Compound, Symmetry, Case, Theory, Result
Na₃NbSe₄, I-43m, -, GGA-PBEsol, calculated smallest direct gap 1.204 eV
Fr₅CuO₂Te, P4/mmm, -, HSE, calculated smallest direct gap 1.475 eV
Ag₂ScInS₄, I-4, shear strain of +1.2% between the [001] and [100] directions, mTASK, calculated smallest direct gap 2.872 eV
MgHgSi₂P₄, I-4, -, HSE, calculated smallest direct gap 2.229 eV
InAl2P3, I-4m2, "+2% biaxial strain in the (001) plane, other dimensions held", HSE, calculated smallest direct gap 2.547 eV
Ba₂BiSbO₆, R-3, "biaxial ε∥ = -1%, (0001) plane", QSGW, calculated smallest direct gap 4.991 eV; median energy of the optical transitions 9.910 eV
BiN₂F₅, Immm, -, rVV10, calculated smallest direct gap 2.115 eV
Na2InYI6, R3, -, DD-PBE0, calculated smallest direct gap 4.231 eV